indium(II) telluride (InTe) (R-3m), T = 600 K by r2SCAN+rVV10 → cubic-to-harmonic force ratio in percent at classical thermal displacements 28, percentage of the inverse lifetime of heat-carrying phonons due to four-phonon collisions 27, percentage contribution of tunneling to thermal conductivity 2